Simulation summary

Sr6FeN5 (No. 193) | r²SCAN | electron density of states mass 5.1 m_e | effective density of conduction states at 300 K 2.9e+20 per cm³ | distance to the next conduction band of its spin 0.00 eV | hole mass 5.8 m_e | hole density of states mass 5.6 m_e | effective density of valence states at 300 K 3.3e+20 per cm³
WPd3 (Pmmn) | r²SCAN | mean Bader basin volume (W) 14.0 Å³ | mean Bader basin volume (Pd) 15.1 Å³
MgZn2O3 (No. 44), at 300 K | r²SCAN | lattice thermal conductivity 34 W/(m K) | isotopically pure lattice thermal conductivity 36 W/(m K) | lattice thermal conductivity in 100 nm grains 16 W/(m K) | lattice thermal diffusivity 12 mm²/s | isochoric heat capacity 2.72 MJ/(m³ K) | heat capacity weighted anharmonic linewidth percent of frequency 0.97
Ba2Ag2Se3 (No. 12) | SevenNet-0 (machine-learned potential) | volume 29.3 Å³ per atom
Na5CoO2S (No. 123) | HSE06 | electronic permittivity 3.35 | refractive index 1.83 | birefringence 0.126 | reflectance below the gap 0.086 | electronic polarisability 17.4 Å³ per formula unit
MnPo (No. 216) | HSE06 | calculated least direct gap 2.18 eV
Ba3(PSe4)(PO4) (P-1), at 300 K | r²SCAN | frequency below which heat is carried (50%) 32 cm-1 | frequency below which heat is carried (90%) 132 cm-1
Cu4As (No. 87) | r²SCAN (remark: without LO-TO splitting) | top optical phonon 205 cm⁻¹
C34H18O20Sr5 (No. 2) | r2SCAN+rVV10 | gap slope with pressure -43.0 meV/GPa | calculated gap slope with log volume 0.99 eV | calculated least direct gap slope with log volume 1.09 eV | hydrostatic bulk modulus 22.9 GPa
melt-quenched amorphous In22.8Ga17.2O60 | r2SCAN+rVV10 (remark: a learned potential made the glass) | electronic dielectric constant 4.13 | static dielectric constant 14.3
KClO4 (Pnma), holes | HSE06 + SOC (remark: The holes are so heavy that they may hop rather than move in bands, which the calculation assumes) | Seebeck coefficient at 600 K (doping 1e+18 per cm³) 880 μV/K | Seebeck coefficient at 600 K (doping 1e+19 per cm³) 681 μV/K | Seebeck coefficient at 600 K (doping 1e+20 per cm³) 483 μV/K | Seebeck coefficient at 600 K (doping 1e+21 per cm³) 286 μV/K
Ge2ON2 (No. 36), at 600 K | r²SCAN | frequency below which heat is carried in 100 nm grains (50%) 107 cm-1 | frequency below which heat is carried in 100 nm grains (90%) 244 cm-1
SrScPuO6 (No. 163) | r2SCAN+U | mean Bader basin volume (Sr) 17.9 Å³ | mean Bader basin volume (Sc) 8.6 Å³ | mean Bader basin volume (Pu) 13.1 Å³ | mean Bader basin volume (O) 16.2 Å³
SrTeO4 (No. 60) | HSE06 | calculated least direct gap 4.39 eV
Sc2RuPt (P4/mmm), +1% biaxial strain in the (100) plane | PET-OMAD-S (machine-learned potential) | volume 16.6 Å³ per atom
Sr2Pd3PtGe4 (No. 115) | r²SCAN | bulk modulus 95 GPa
Sr2La3CuFe4O15 (No. 166) | HSE06 | calculated band gap 0.00 eV
PbTiAs2O8 (No. 12), +4.5% biaxial strain in the (010) plane | HSE06+BSE | binding energy of the lowest direct exciton 0.993 eV | refractive index at 589 nm with excitons 2.120
β-Ga2O3/β-Al1.5In0.5O3 on β-Al0.5Ga1.5O3(010) | a dielectric-dependent hybrid + SOC | electron barrier from the first layer into the second 0.779 eV | calculated first layer's gap 5.16 eV | calculated second layer's gap 6.15 eV
Pt(001) on Ca-ended CaZrO3(010) (orthorhombic perovskite structure) | r2SCAN+rVV10 (remark: this method failed a lab check: a work of adhesion's change between two substrates) | work of separation 1.66 J/m² | work of adhesion (at most twice the metal's surface energy) 1.66 J/m² | contact angle 110 degrees
CeTh3Bi4 (No. 65) | r2SCAN+rVV10 | energy of formation -0.85 eV per atom
YSc2AuO (No. 123) | r²SCAN | electrons per atom (filled shells, O 2p) 4.9 | band centre from the Fermi level (filled shells, O 2p) -6.85 eV
Al5Si (No. 189) | r²SCAN | lattice constant a 4.843 Å | lattice constant c 4.606 Å | density 2.893 g/cm³ | mean distance to the nearest neighbour 2.784 Å | shortest distance between two atoms 2.773 Å
Ga4AlP3As2 (R3m) | GFN1-xTB (tight binding) | volume 22.7 Å³ per atom